WScMgNaO<sub>6</sub> in R3 was studied in r2SCAN, where its E<sub>f</sub> equals -2.84 eV atom⁻¹. Within PBEsol, RhRuBaP<sub>2</sub> in I-4m2 is found to have an elastic tensor component C<sub>33</sub> of 120.5 GPa, an elastic tensor component C<sub>44</sub> of 35.23 GPa, a direction-averaged Drude plasma frequency of 3.513 eV, a ħω_p,ab of 3.920 eV, a Drude plasma frequency for light polarized along c of 2.508 eV and a direction-averaged ρλ of 19.96 10⁻¹⁶ Ω m². RhBaF<sub>6</sub> in R-3m was studied in PBEsol+DMFT, where its largest local d moment surviving at long times in the paramagnet equals 0.917 Bohr magnetons and its maximum instantaneous local moment of a d shell equals 1.350 Bohr magnetons. Within r²SCAN+D3(BJ), Ti<sub>2</sub>ZrS<sub>3</sub>Se<sub>3</sub> in P3m1 is found to have a lowest ω<sub>opt</sub>(Γ) (< 0 if imaginary) of 25.19 cm⁻¹. Within r²SCAN with HSE06 band edges, a Na vacancy defect in Ga<sub>2</sub>Na<sub>2</sub>GeO<sub>6</sub> in C2/m (remark: further charges may be stable) is found to have a number of unpaired spins in charge state 0 of 1 and a number of unpaired spins in charge state -1 of 0.00. TiSi<sub>2</sub>C<sub>3</sub> in P3m1 (at 20 gigapascals) was studied in PBEsol, where its V/N equals 10.2 Å^3/atom. Sc4Rh3 in R-3m was studied in r2SCAN, where its ρλ product along the least favorable axis equals 16.9 ×10⁻¹⁶ Ω m². Within phonons alone in PBEsol, at 300 K, Ru<sub>3</sub>HoB<sub>2</sub> in P6/mmm is found to have an electron mean free path λ (300 K) of 3.5 nm.